- Ag1 Cl1 H2 O1 in Pmma: DFT-PBEsol conventional cell volume 132.4 Å³, number of formula units Z 2
- LiLa2NbO6 in P21/c: hybrid DFT (HSE06) volume of the conventional unit cell 257.6 Å³, number of formula units Z 2
- Ag1 Sc1 Se1 Te1 in R-3m: PET-OMat-S (machine-learned potential) unit cell volume (hexagonal axes) 602.2 Å³, number of atoms in the cell 24
- Al2 C3 Hf5 in R-3m: PET-OMAD-S (machine-learned potential) conventional cell volume (hexagonal axes, Z = 3) 465.9 Å³, volume per atom 15.53 Å³
- C10H12CoN2O6S in C2/c: r2SCAN+rVV10 unit cell volume 1222 Å³, number of atoms in the cell 128
- Al1 B2 N3 in Imm2: optB88-vdW unit cell volume 89.42 Å³, number of formula units Z 2
- Ge2 Mg2 S3 Te3 in Cm: DFT-PBEsol unit cell volume 488.0 Å³, number of atoms in the cell 20, volume per atom 24.40 Å³
- Hg1 O4 Si2 in R-3m: hybrid DFT (HSE06) cell volume V (hexagonal axes) 2386 Å³, number of atoms in the cell 126, volume per atom 18.94 Å³
- Al4 Pd1 Pt1 in P4/mmm: r2SCAN+rVV10 cell volume V (Z = 1) 102.1 Å³
- Ti3Cu2Al in Pmmn: DFT (r2SCAN) unit-cell volume 178.5 Å³, number of formula units Z 2
- Be2 Cd2 Se1 Te3 in P3m1: DFT-PBEsol conventional cell volume 210.8 Å³, number of atoms in the cell 8
- Mg6 Ni1 Pd4 Pt1 in I4/mmm: optB86b-vdW conventional cell volume (Z = 2) 369.6 Å³
- Bi1 O6 Sr2 Ta1 in P21/c: MACE-MPA-0+D3(BJ) (machine-learned potential) unit cell volume (Z = 2) 296.2 Å³
- Au1 La1 Pd1 Si2 in I-4m2: DFT (r2SCAN) unit cell volume 188.9 Å³, number of formula units Z 2, volume per atom 18.89 Å³
- N6 Ra3 U2 in I4/mmm: DFT (r2SCAN) cell volume V (22 atoms) 439.8 Å³
- Sc2RuCo in P4/mmm: DFT-PBEsol cell volume V 60.86 Å³, number of atoms in the cell 4
- Au2 Ba2 In1 in Immm: DFT (r2SCAN) unit cell volume (Z = 2) 309.3 Å³
- As2 Ca15 Mg6 S12 Sb4 in C2/m: r2SCAN+rVV10 volume of the unit cell 1895 Å³, number of atoms in the cell 78
- Ti3Se4Te2 in P3m1: optPBE-vdW cell volume (9 atoms) 223.3 Å³
- Fe1 Ge2 Ni1 O6 in R-3: MACE-MPA-0 (machine-learned potential) (remark: not the ground state) unit-cell volume (hexagonal axes, Z = 3) 341.6 Å³
- Bi2 K1 Mg2 Rb1 in P4mm: WC volume of the unit cell (6 atoms) 206.9 Å³
- Co1 H6 K2 Zn1 in P-3m1: DFT (r2SCAN) unit cell volume 127.8 Å³, number of formula units Z 1
- In1 Ir4 O14 Y3 in R-3m: SevenNet-l3i5 (machine-learned potential) unit cell volume (hexagonal axes) 802.9 Å³, number of atoms in the cell 66
- Cu3Au-type Pd3Pb: DFT-PBEsol unit-cell volume (Z = 1) 65.80 Å³, volume per atom 16.45 Å³